Computed values

Co3Fe (I4/mmm) by r2SCAN → Bader partial charge averaged over Fe sites 0.26 e, Bader partial charge averaged over Co sites -0.09 e
C6H6ClO2PSn (P-1) by HSE06 → computed minimum direct energy gap 4.64 eV, computed band gap in the presence of spin-orbit coupling 4.55 eV, computed minimum vertical band gap in the presence of SOC 4.64 eV
VIr2Al8 (Immm) by r2SCAN → V 3d contribution to N(EF) in states per eV per V atom 0.46, Ir 5d contribution to N(EF) in states per eV per Ir atom 0.14, Al 3p contribution to N(EF) in states per eV per Al atom 0.084
CoTi10As5 (I422) by r2SCAN → relative change in magnetic moment per unit volumetric strain, (dM/M)/(dV/V) 3.07, inverse volume compressibility 146 GPa
Y2TaNbGe2 (P-4m2) by r2SCAN → DOS at the Fermi level (SOC included) 0.31 per eV per atom
Li3BrICl (Cc), biaxially strained by +1.5% in the (100) plane by PBEsol → static εr 5.1
AlPt (C2/m) by r2SCAN → ε″ (interband, 3 eV) 14, ε″ (interband, 5 eV) 9.4
Ni4AuZn3 (Pmma) by r2SCAN → volume-normalized absorption cross section of a small nanosphere in water (400–700 nm) 20 μm²/μm³, volume-normalized absorption cross section of a small nanosphere in water (700–1350 nm) 5.0 μm²/μm³
CuNi3La3 (Cmcm) by r2SCAN → R(450 nm) 58 %, R(550 nm) 57 %, R(633 nm) 57 %, R(650 nm) 57 %
SnIrBaO6 (P312) by optB88-vdW → density of states N(E) averaged over approximately EF ± 0.2 eV 0.578 states/eV per atom, near-EF spin polarization 32.53 %, max. atomic spin moment ms 1.014 μ_B
C8H8S4 (P21/c) by r2SCAN+rVV10 shifted to the HSE06 gap → computed blueshift of the absorption onset from the bandgap 0.00 eV, direct absorption onset at α = 10 μm⁻¹ 2.80 eV, coefficient of direct absorption for 589 nm light 0.00 per μm, η_max of an ideal 0.5 μm thick solar cell (direct transitions only) 9.7 %
Pm-3m CoAl(100)/Fm-3m BaO(100) interface, lattice match 2 by r2SCAN+rVV10 → shortest distance across the interface 1.96 angstrom, interfacial dipole 3.19 eV
Ca3C3Br2 (Cmcm) by r2SCAN → computed Eg 1.54 eV
ZnSr2SbN(1 0 -1) slab (P21/m), terminated by Sb over Sr, from the bulk band edges by HSE06 → surface electron affinity (EA) 2.67 eV
CaSrNI (R3m) by DD-RSH-CAM → computed widest band gap in the vicinity of the Fermi level 3.576 eV, computed HOMO-LUMO gap 3.576 eV
Ti2Ru3PtAl2 (I-4m2) by r2SCAN → density of states N(E) averaged over approximately EF ± 0.2 eV 0.060 states/eV per atom
SnMg2Y (P4/mmm) by r2SCAN → Y 4d contribution to N(EF) in states per eV per Y atom 0.75, Sn 5s contribution to N(EF) in states per eV per Sn atom 0.002, Sn 5p contribution to N(EF) in states per eV per Sn atom 0.16
trirutile-type MgBi2O6, holes by HSE06 + SOC → thermopower S with 1e+18 carriers/cm³ at 600 K 651 μV/K, thermopower S with 1e+19 carriers/cm³ at 600 K 453 μV/K, thermopower S with 1e+20 carriers/cm³ at 600 K 260 μV/K, thermopower S with 1e+21 carriers/cm³ at 600 K 104 μV/K
Sn2In2Ba (I4/mmm) by r2SCAN → unscreened intraband plasma energy 3.95 eV, unscreened plasma energy (minimum over polarisation directions) 2.24 eV, lowest-energy plasmon 10.81 eV, localised surface plasmon Q factor (−ε1/ε2) for 633 nm light 0.04, solar energy absorption of an opaque layer 35 %, visible light transmittance of a 10 nm film 19 %
Y3IrPd2In3 (P-62m) by r2SCAN → number of electrons in occupied 4d states per Y atom 2.0, mean energy of the filled yttrium 4d states measured from the Fermi level -2.33 eV, number of electrons in occupied 5d states per Ir atom 8.1, mean energy of the filled iridium 5d states measured from the Fermi level -2.36 eV, number of electrons in occupied 4d states per Pd atom 9.3, mean energy of the filled palladium 4d states measured from the Fermi level -3.37 eV
CaY6Se8 (Fm-3m) by r2SCAN+rVV10 → R(450 nm) 11 %, R(550 nm) 5 %, R(633 nm) 17 %, R(650 nm) 24 %
PuRb3Br7 (Cm) by r2SCAN+rVV10 → m*h (∥ [101]) 7.0 m_e
orthorhombic WTe2 by r2SCAN+rVV10 → net magnetic moment μ 0.00 μB per atom
Pd6YSb (P4/mmm), ε_[001] = +2.4%, uniaxial by optB88-vdW → density of states N(E) averaged over approximately EF ± 0.2 eV 0.449 states/eV per atom
UPbK2Br8 (P2/m) by r2SCAN+U → net magnetic moment μ 0.17 μB per atom
AlCuMg (I4mm) by MS-B86bl → E_form -0.11 eV per atom
GaCo2Sm6 (Immm) by r2SCAN (remark: metallic, and in good metals electrons carry most of the heat) → ratio of bulk to shear moduli (K/G) 2.20, compressional wave velocity 3.19 km s⁻¹, shear wave velocity 1.70 km s⁻¹, mean sound velocity vm 1.89 km s⁻¹, T_Debye 191 K, minimum lattice thermal conductivity 0.42 W/(m K)
Pd2NiTe4 (C2/m) by r2SCAN → Drude plasma frequency 4.37 eV, Fermi-surface rms average of vF 5.62 ×10⁵ m/s, interconnect figure of merit ρλ 16.0 ×10⁻¹⁶ Ω m², minimum plasma frequency 3.88 eV, largest principal value of ωp 5.03 eV, ρ × λ (best axis) 12.6 ×10⁻¹⁶ Ω m²
Zn6MoTi (P4/mmm) by r2SCAN → real part ε1 of the complex permittivity for 633 nm light 4.9, imaginary part of the dielectric constant at a wavelength of 633 nm 14
CrMgTeO6 (P312) by r2SCAN → min. optical phonon freq. at Γ (imag. as negative) -62.56 cm^-1
Sr2CaSnO (P4/mmm) by r2SCAN+rVV10 → DOS at the Fermi level (SOC included) 0.007 per eV per atom
ZrNb2WO20As4 (P4) by r2SCAN+rVV10 → effective electron mass mn* in the direction of lowest mass 1.58 m_e, heaviest principal electron mass 10 m_e, energy separation to the next conduction band at the CBM 0.63 eV, smallest splitting between the lowest and next conduction bands near the conduction band minimum 0.51 eV, magnitude of the exchange splitting of the conduction band edge 0.00 eV, lowest hole effective mass in any crystal direction 0.21 m_e